At the r²SCAN level, CaLaMgNbO6 (Cm, #8) shows an energy above hull of 6 meV/atom, a cohesive energy of 6.43 eV/atom and a density of 5.29 g/cm³.
At the MACE-MPA-0 (machine-learned potential) level, K2CuF2Br2 (C2/m) shows a lowest optical phonon at the zone centre (negative if imaginary) of -46.06 cm⁻¹.